First-principles data

trigonal In2Au3Lu in #164 by r²SCAN -> incompressibility 98 GPa
Y3Ni6Ge2 in Im-3m by r²SCAN -> incompressibility 122 GPa